Computed values

| crystal | space group | system | method | remark | result | measured |
|---|---|---|---|---|---|---|
| LiZnBO3 | P-6 | - | DFT-HSE06 | - | calculated minimum direct energy gap 5.26 eV | - |
| Ni2CuSn | Ama2 | biaxial ε∥ = -2.4%, (001) plane | DFT-PBE | - | calculated band-gap energy 0.00 eV | - |
| cadmium phosphorus triselenide | R-3 | - | r²SCAN+rVV10, averaged at 300 K | - | direction-averaged hole mass 0.92 m₀ | - |
| BaCuSeF | P4/nmm | - | DFT-HSE06 | - | calculated band-gap energy 2.61 eV | band gap = 3.0 eV (298 K, bulk sample, undoped) |
| Y3Co4Ge2Si2 | I4/mmm | - | DFT-r2SCAN | - | volumetric mass density 6.40 g/cm^3; atomisation energy per atom 5.07 eV atom⁻¹; DOS at EF 0.455 per eV per atom | - |
| cubic disodium sulfide | - | pressure: 4 GPa | LDA (VWN) | doubtful | directionally averaged hole effective mass (harmonic mean) 0.910 m₀ | - |
| Li2FeO3 | Cc | - | r²SCANh | - | r²SCANh bandgap Eg 1.36 eV; Eg,dir − Eg (r2SCANh) 0.03 eV | - |
| Cu3Au-type AuAg3 | - | - | DFT-r2SCAN | doubtful | Fermi velocity averaged over the Fermi surface 11.34 10⁵ m/s | - |
| Li15Sb2As3 | Cmcm | - | r²SCANh | - | E_f -0.80 eV atom⁻¹ | - |
| Ta6NbGe | Pmm2 | - | DFT-r2SCAN | - | volumetric mass density 14.63 g/cm^3; energy above the lowest-energy combination of other phases 43 meV/atom; atomisation energy per atom 7.40 eV atom⁻¹; DOS at EF 0.81 per eV per atom | - |
| Nb5S | Amm2 | - | DFT-PBE | - | volumetric mass density 7.88 g/cm^3; energy above the lowest-energy combination of other phases 46 meV/atom; atomisation energy per atom 6.64 eV atom⁻¹; DOS at EF 1.04 per eV per atom | - |
| zinc(II) selenide | P63/mmc | - | DFT (LDA) | - | E_f -0.41 eV atom⁻¹ | ZnSe (F-43m): formation enthalpy = -163 kJ/mol (298 K) |
| gallium(III) antimonide | - | biaxial ε∥ = +0.75%, (110) plane | LAK | doubtful: the gap is so narrow that the bands may be crossed or inverted | calculated direct band gap 0.046 eV | unstrained GaSb (ZnS type, F-43m): band gap = 0.7 eV (298 K) |
| Sr4NiPt | R-3m | wavelength: 633, thickness: 10 | DFT-PBEsol | - | lowest principal plasma energy 2.48 eV; intermediate principal plasma energy normalized to the largest 0.98; power reflection coefficient at 633 nm 55 %; plasmonic quality factor −ε1/ε2 at 633 nm 0.46; CIELAB lightness 75; CIELAB a* 2 | - |
| TaMo | Pm-3m | - | AM05 | - | DOS near EF (about ±0.2 eV) 0.587 states/eV per atom | - |
| ordered Ga0.5Al0.5N | R3m | biaxial ε∥ = +1.6%, (0001) plane | DFT-r2SCAN | - | calculated band-gap energy 3.06 eV | - |
| AlCrF5 | C2/m | - | r²SCAN+U+rVV10 | - | average volume per atom 12.1 A^3/atom | - |
| Th2Zn17 | R-3m | - | DFT-r2SCAN | - | photon-energy span of the hyperbolic band 0.00 eV; chroma C* 2; CIELAB lightness 86; CIELAB a* -2; yellowness (b*) 1; lowest principal plasma energy 3.79 eV | - |
| SbNbSe4 | P2/m | sheet, 3 layers | PBE+D3(BJ) | - | cleavage energy Ecl 0.46 J/m^2 | - |
| YCd3 | Fm-3m | - | DFT-r2SCAN | - | volumetric mass density 7.81 g/cm^3; energy above the lowest-energy combination of other phases 22 meV/atom; atomisation energy per atom 2.14 eV atom⁻¹; DOS at EF 0.31 per eV per atom | - |
| thallium bismuth disulfide | R-3m | - | DFT-r2SCAN | without LO-TO splitting | highest phonon wavenumber at q = 0 (without LO–TO splitting) 243 1/cm | - |
| TlYS2 | R-3m | keeping the TlBiS2 lattice | PBE0@PBE | - | calculated band-gap energy 2.88 eV | - |
| Tl2Pt3S4 | P2/m | - | r²SCAN+rVV10 | - | B0 66 GPa | - |
| tricobalt tetraoxide | Fdd2 | - | r²SCAN+U | - | E_f -1.07 eV atom⁻¹ | Co3O4 (Fd-3m): formation enthalpy = -891 kJ/mol (298 K) |